Computed values

compound & space group & system & method & remark & electron work function [eV] \\
\hline
orthorhombic Pd5Ta & Cmmm, orthorhombic & (151) slab & r2SCAN & - & 4.70 \\
hexagonal AlBi2Rh3 & P6_3/mcm, hexagonal & (11-22) slab & r2SCAN & - & 4.25 \\
CPV2 MAX phase & - & (0001) slab, P-terminated, with V beneath & r2SCAN & - & 6.26 \\
tetragonal Ge2Mg3 & P4_32_12, tetragonal & (101) slab, 9.9 Å film & r²SCAN+SOC & - & 3.90 \\
tetragonal AuCa4Sn3 & P4/mmm, tetragonal & (100) slab, terminated by half a layer of Ca, with AuSn3 beneath & r2SCAN & - & 2.73 \\
Sc3SiS2 & Immm & (001) surface, ending in ScS over ScSi & r2SCAN & - & 2.72 \\
tetragonal CGa2V6 & I4/mmm, tetragonal & (101) slab, 13.2 Å film & LDA & - & 4.59 \\
Sc3AgAl3Si2 & P-62m & (11-20) surface, ending in Sc over AgSi2 & r2SCAN & - & 3.71 \\
PaRu3B & Pm-3m & (211) surface & r2SCAN & - & 3.99 \\
orthorhombic Ca3Si4Zn4 & Immm, orthorhombic & (100) slab, Ca3Si4Zn4-terminated, with Ca3Si4Zn4 beneath & r2SCAN & - & 3.87 \\
orthorhombic AuMg2Y & Cmcm, orthorhombic & (131) slab & r2SCAN & - & 3.52 \\
VCoNiRh & Pmmm & (010) surface, ending in NiRh over VCo & r2SCAN & - & 4.51 \\
rhombohedral N3Y2Zr2 & R-3m, rhombohedral & (01-15) slab & r2SCAN & - & 2.75 \\
tetragonal AuMn & P4/mmm, tetragonal & (001) slab, Mn-terminated, with Au beneath & r2SCAN & - & 3.22 \\
orthorhombic As2HfTe2Zr & Imm2, orthorhombic & (010) slab, As-terminated, with HfZrTe2 beneath & r2SCAN & - & 5.00 \\
Ti4NbGa3 & I4/mmm & (100) surface, 8.7 Å film & PBEsol & - & 4.53 \\
rhombohedral Ba4O12Os3 & R-3m, rhombohedral & (0001) slab & r2SCAN & - & 3.25 \\
AgInLaSr & - & (110)-oriented slab, about 8 Å thick & HSE06 & - & 3.16 \\
tetragonal As2Ba2Mn3O2 & I4/mmm, tetragonal & (112) slab, terminated by half a layer of Mn, with Ba beneath & r2SCAN & - & 2.40 \\
Zr4Ag & I4/m & (101) surface, 3.6 Å film & BEEF-vdW & - & 3.53 \\
tetragonal MoNb4Sb4 & I4/m, tetragonal & (110) slab, Sb-terminated, with Nb beneath & r2SCAN & - & 4.08 \\
monoclinic B2Co3Zn & C2/m, monoclinic & (201) slab & r2SCAN & - & 4.75 \\
tetragonal CsHg8 & I4/mmm, tetragonal & (301) slab & r2SCAN & - & 3.00 \\
cubic LaRhSi & P2_13, cubic & (110) slab, La-terminated, with LaRhSi beneath & r2SCAN & - & 2.64 \\
tetragonal HgLu2Rh & P4/mmm, tetragonal & (103) slab & r2SCAN & - & 3.49 \\
BiCuZn & - & germanium incorporated on the bismuth sublattice (Ge_Bi) in a sheet, 1 in 8 & HSE06 & doubtful & 4.11 \\
cubic Mn7O12Sr & Im-3, cubic & (211) slab, O-terminated, with SrMn (out of SrMn3), O, O and O beneath & r2SCAN & - & 4.28 \\
MgHf2Ni2 & P4/mbm & (100) surface, 10.8 Å film & rMS-RPBEl & - & 3.67 \\
Heusler Co2GaMn & Fm-3m, cubic & (331) slab & r2SCAN & - & 4.42 \\
orthorhombic Al3HfNiRh2Zr2 & Amm2, orthorhombic & (011) slab, Rh-terminated, with Hf beneath & r2SCAN & - & 3.98 \\
orthorhombic O8Ru3Ti & Immm, orthorhombic & (110) slab, terminated by half a layer of Ti, with O beneath & r2SCAN & - & 3.59 \\
FeCuO & P4/nmm & sheet, 1 layer & LDA & not the ground state; doubtful & 5.49 \\